At the EAM (force field) level, TiW4 [C2/m] shows a unit cell volume of 162.5 Å³, a number of atoms in the cell of 10 and a volume per atom of 16.25 Å³.
According to PBEsol, Ba3Ho2P4S16 [Pbcn] has a unit cell volume of 2403 Å³ and a number of atoms in the cell of 100.
According to r2SCAN+rVV10, Ca2Rh3Cu2B4 [Fmmm] has a unit cell volume of 577.7 Å³ and a number of atoms in the cell of 44.
According to MACE-MPA-0 (machine-learned potential), NaVO2 [C2/m] has a unit cell volume (Z = 2) of 89.79 Å³.